Compound; Space group; Method; Average interband ε₂ between 800 and 2500 nm
Zr2Nb3W; R-3m; r2SCAN; 44
LiVTe2; C2/m; r2SCAN; 7.8
Ta3V8W; P3m1; r2SCAN; 47
Zr10Si7; P-31m; r2SCAN; 31